DFT results

compound  case  theory  Fröhlich scattering rate for holes in the pristine material at 600 K [per ps]  AMSET thermopower at 600 K for 10¹⁹ cm⁻³ hole doping [μV K⁻¹]
chalcopyrite ZnSiSb2  temperature: 600, bands: hse06, carriers: holes, doping: 19  AMSET without the carriers' screening of phonons (r²SCAN's bands fitted to HSE06's, with spin-orbit coupling)  8.0  309